Simulation summary

Compound, Space group, System, Functional, Remark, Result
InAlPAs, Pmm2, -1.5% uniaxial strain along [001], DFT (PBEsol), -, atomic volume 23.9 Å³/atom
(101) monoclinic Cu₂SiSe₃ surface, "Cc, no. 9", -, r²SCAN+rVV10, may be polar, surface energy 0.57 J m-2
tetragonal Mn₂CoPtNi₂Al₂, "P4̄m2, no. 115", "Cd at the Mn position (Cd_Mn), 1 in 8", DFT (PBEsol), -, substitution energy E_sub 0.87 eV
cubic Ba₂PbPuO₆, "Fm3̄m, no. 225", -, r2SCAN meta-GGA, -, shortest Pb–O distance 2.16 Å; shortest Pu–O distance 2.19 Å; shortest Ba–O distance 3.07 Å
hexagonal ScAgGe, "P6̄m2, no. 187", -, HSE06 hybrid DFT, -, calculated band gap E_g 0.00 eV
rhombohedral Mn₂FeCr₃O₈, "R3̄m, no. 166", -, r²SCAN+U and HSE06, -, "ω_LO,max 685 1/cm"
hexagonal GdGa₂, "P6/mmm, no. 191", -, r2SCAN meta-GGA, -, 5d-projected electron count per Gd site in the occupied bands 2.0; normalized first moment of the occupied Gd 5d projected density of states about E_F -2.01 eV; 4f-projected electron count per Gd site in the occupied bands 7.0; normalized first moment of the occupied Gd 4f projected density of states about E_F -5.45 eV; 4s-projected electron count per Ga site in the occupied bands 0.9; normalized first moment of the occupied Ga 4s projected density of states about E_F -7.12 eV
triclinic ZnC₈O₄F₄·4H₂O, "P1̄, no. 2", electrons as charge carriers, HSE06+SOC, "The electrons are so heavy that they may hop rather than move in bands, which the calculation assumes", maximum power factor divided by relaxation time at 300 K 4.4 ×10¹⁰ W/(m K² s); maximum power factor divided by relaxation time at 600 K 3.4 ×10¹⁰ W/(m K² s); maximum power factor divided by relaxation time at 900 K 2.5 ×10¹⁰ W/(m K² s)
trigonal Sr₃CaRe₂N₆, "P3̄m1, no. 164", -, r2SCAN meta-GGA, -, electron DOS effective mass 3.1 m_e; effective density of states in the conduction band at 300 K 1.4e+20 per cm³; energy separation to the next conduction band 0.00 eV; effective mass (holes) 1.8 m_e; hole density-of-states effective mass 1.7 m_e; valence band effective density of states N_v at 300 K 5.7e+19 per cm³
amorphous tin hafnium indium oxide (Sn₀.₈Hf₀.₁₅In₀.₀₅O₁.₉₇₅), -, -, r²SCAN+rVV10, a learned potential made the glass, volumetric mass density 7.027 g/cc; elastic modulus 136.183 GPa; average cation coordination number 5.990; average nearest-neighbor bond length 2.084 Å; E_form -2.042 eV per atom
cubic Yb₂RuH₆, "Fm3̄m, no. 225", at 300 K, r2SCAN meta-GGA, -, median heat-carrier speed 2.2 km s⁻¹
rhombohedral Mn₄SnTe₈, "R3̄m, no. 166", -, r²SCAN+rVV10, "metallic, and in good metals electrons carry most of the heat", Pugh ratio (K/G) 1.77; longitudinal wave velocity 2.93 km s⁻¹; transverse sound velocity 1.66 km s⁻¹; mean sound speed 1.85 km s⁻¹; Debye temperature T_D 179 K; minimum lattice thermal conductivity κ_min 0.37 W/(m·K)